Simulation summary

Ca/amorphous HfO2 interface by r2SCAN (remark: a learned potential made the glass) => workfunction of the detached gate metal 2.873 eV
monoclinic HgCs2F (space group C2/m) by r2SCAN+rVV10 => density of states at the Fermi level with spin-orbit coupling 0.46 per eV per atom
monoclinic InLuF4 (space group C2/c) by HSE03+SOC => theoretical minimum vertical band gap 3.643 eV
monoclinic VZnLa2O6 (space group P21/c) by r2SCAN+U => elastic constant C11 290 GPa, elastic constant C12 123 GPa, elastic constant C13 129 GPa, elastic constant C22 214 GPa, elastic constant C23 110 GPa, elastic constant C33 257 GPa
Bi2AlCrO6 (space group R3) by r2SCAN+U shifted to the HSE06 gap => n(0) 2.35, high-frequency dielectric constant ε∞ 5.53, index of refraction n for 589 nm light 2.43, Δn(λ → ∞) 0.044, birefringence at 589 nm 0.054, Abbe's number 23
monoclinic HgCu2K3Cl9 (space group C2/m) by r2SCAN+rVV10 => Cu-site μ_spin magnitude (incl. SOC) 0.39 μ_B
tetragonal Au2Sr4N (100) surface (space group I4/mmm), 7.6 Å film by MS1 => density of states within about 0.2 eV of the Fermi energy 0.570 states/eV per atom
SrZrSi2O7 (space group P21/c), (30-2) surface, ending in SrZrSiO4 over O, from the bulk band edges by r2SCAN => surface ionization energy 6.8 eV
Li2AgCuS2 (space group Ibam) by r2SCAN => a-axis hole mass mh,a 0.88 m0, c-axis hole effective mass 0.98 m0, mh* (∥ b) 1.3 m0
LaIrSn (space group Pnma) by r2SCAN => reflection dip wavelength λ_dip 560 nm, reflectance at the dip 42 %
orthorhombic CdB2C2 (space group Pnnm) by SOGGA => density of states within about 0.4 eV of the Fermi energy 0.114 states/eV per atom, largest normal-mode wavenumber at the simulation cell's Brillouin-zone center 1101 cm⁻¹
orthorhombic RhGaMgO4 (space group Imma) by r2SCAN + spin-orbit coupling (remark: The undoped crystal's own electrons and holes change the coefficient by 10 μV/K or more up to 10¹⁸ per cm³ at 900 K, and the second set's often at heavier doping and lower temperature too. Those values hang on the gap, and on giving electrons and holes the same relaxation time. r2SCAN usually makes a gap too narrow. HSE06 gives these bands a gap of 2.60 eV) => σ/τ (undoped, 600 K) 0.00015 ×10¹⁸ per Ω m s, σ/τ (undoped, 900 K) 0.0091 ×10¹⁸ per Ω m s
Sr2PbO4-type Mn2GeO4 (010) surface, outermost layer O, subsurface Mn by r2SCAN+U => surface energy γ 1.1 J/m2
tetragonal IrBa2N (space group I-42d) by r2SCAN+rVV10 => formation enthalpy -0.6 eV/atom
Cu0.875Ag0.125GaS2 (space group I-42d), configurationally random alloy by HSE06 => theoretical energy gap including spin-orbit interaction 2.10 eV, theoretical band-gap bowing 0.43 eV
orthorhombic In2Sr3Ge (space group Cmcm) by r2SCAN => ε″ (interband, 0.5 eV) 12, ε″ (interband, 0.75 eV) 10, ε″ (interband, 1 eV) 14, ε″ (interband, 1.25 eV) 12, ε″ (interband, 1.5 eV) 15, ε″ (interband, 2 eV) 18